DFT results

Calculations on hexagonal Ru(0001) covered by trigonal PtSe2(0001) with r2SCAN+rVV10 yield a work of separation of 1.88 J/m², a shortest distance across the interface of 2.44 Å and an interfacial contact potential of -0.213 eV.
Calculations on tetragonal Ba3SiO5(110) covered by columbite CaNb2O6(100) with r2SCAN+rVV10 yield a work of separation of 2.12 J/m², a shortest distance across the interface of 2.30 Å and an interface dipole Δ of -0.94 eV.